Simulation summary

Crystal, Space group, Theory, Remark, Result
cesium thallium copper chloride CsTl2CuCl5, I422, r2SCAN+U+rVV10, -, occupation n_5p per Cs atom 6.0; barycentre of the filled part of the Cs 5p band referenced to the valence band edge Ev -6.56 eV; occupation n_6s per Tl atom 1.9; barycentre of the filled part of the Tl 6s band referenced to the valence band edge Ev -3.07 eV; occupation n_6p per Tl atom 0.8; occupation n_3d per Cu atom 9.3
YMg3Pt12 intermetallic, P4/mmm, r2SCAN meta-GGA, -, mean Bader basin volume V_Bader of Y 11.9 Å^3; mean Bader basin volume V_Bader of Mg 5.0 Å^3; mean Bader basin volume V_Bader of Pt 18.7 Å^3
yttrium iron silicide YFe2Si2, I4/mmm, r2SCAN+rVV10, -, work of adhesion Wad on MgO(001) (r2SCAN+rVV10) 0.77 J/m2
PtTe2 monolayer supported on Cu(110), -, r2SCAN+rVV10 with HSE06 band edges, "this method failed a lab check: a barrier's change between two contacts, against spectra", electron injection barrier 0.70 eV; hole injection barrier -0.049 eV
NbMnFeCo intermetallic, F-43m, r2SCAN meta-GGA, -, largest atom-resolved magnetic moment 3.31 μB; saturation magnetisation μ_0M_s 1.15 T; absolute spin polarisation at the Fermi level 59 %; energy of the lowest non-ferromagnetic order relative to the ferromagnetic state 58 meV per magnetic atom
Zn2Mg2Se3Te, Cm, DD-r2SCANH, -, calculated largest energy gap near the Fermi level 2.863 eV; calculated occupied-unoccupied gap 2.863 eV
ZrSe2IBr, P-1, r2SCAN+rVV10, -, formation energy relative to the convex hull 0.0 meV atom⁻¹; cohesive energy (E_coh) 4.03 eV atom⁻¹; theoretical density 5.06 g/cm³; DFT+SOC formation energy -1.162 eV atom⁻¹
C3H11Br3InNSi, P21/c, r2SCAN+rVV10, -, me* along b 0.68 m₀; electron m* at 19° relative to the c axis 0.85 m₀; me* (19° from a*) 0.90 m₀